First-principles data

At the r2SCAN meta-GGA level, IrNiFe₆ [No. 123] shows a real relative permittivity (n² − k²) at 633 nm of -5.9 and an imaginary part of the dielectric function at 633 nm of 23. According to r2SCAN meta-GGA, AuHfSi [No. 62] has a real relative permittivity (n² − k²) at 633 nm of 11 and an imaginary part of the dielectric function at 633 nm of 22. At the r2SCAN meta-GGA level, Y2NiPd3Al4 [P-4m2] shows a real relative permittivity (n² − k²) at 633 nm of -8.9 and an imaginary part of the dielectric function at 633 nm of 10. According to r2SCAN meta-GGA, Hf₃N₂ [No. 164] has a real relative permittivity (n² − k²) at 633 nm of 2.0 and an imaginary part of the dielectric function at 633 nm of 16. At the r2SCAN meta-GGA level, ordered Ba₀.₂Sr₀.₈Mg [No. 123] shows a real relative permittivity (n² − k²) at 633 nm of -3.7 and an imaginary part of the dielectric function at 633 nm of 12. At the r2SCAN meta-GGA level, Co₂ThGe₂ [No. 139] shows a real relative permittivity (n² − k²) at 633 nm of 7.9 and an imaginary part of the dielectric function at 633 nm of 13. According to r2SCAN meta-GGA, Au₆Cu₂Pt [No. 12] has a real relative permittivity (n² − k²) at 633 nm of -8.6 and an imaginary part of the dielectric function at 633 nm of 12. At the r2SCAN meta-GGA level, Sn₄CuNi₃Ca₂ [No. 115] shows a real relative permittivity (n² − k²) at 633 nm of -6.0 and an imaginary part of the dielectric function at 633 nm of 10. At the r2SCAN meta-GGA level, Y5Pd4Au [P4/mmm] shows a real relative permittivity (n² − k²) at 633 nm of -6.1 and an imaginary part of the dielectric function at 633 nm of 6.8. According to r2SCAN meta-GGA, Ga₃Ag₈ [No. 12] has a real relative permittivity (n² − k²) at 633 nm of -16 and an imaginary part of the dielectric function at 633 nm of 14. At the r2SCAN+rVV10 level, CuSr₂As₂ [No. 12] shows a real relative permittivity (n² − k²) at 633 nm of 15 and an imaginary part of the dielectric function at 633 nm of 13. At the r2SCAN meta-GGA level, Zn₈Au₃Y₃ [No. 12] shows a real relative permittivity (n² − k²) at 633 nm of -9.9 and an imaginary part of the dielectric function at 633 nm of 18.